Simulation summary

With WC, we obtain for 2H-SiC [P63mc] a volume of the conventional unit cell (4 atoms) of 41.61 Å³ and a volume per atom of 10.40 Å³.
With MACE-MPA-0 (machine-learned potential), we obtain for Na2Hg [I4/mcm] a unit-cell volume of 369.2 Å³ and a number of formula units Z of 4.